DFT results

At the PET-OMat-S (machine-learned potential) level, cubic Nb-Mn-Mg compound Nb$_{6}$MnMg (Pm$\bar{3}$, #200) shows an E$_{f}$ of 0.2 eV/atom.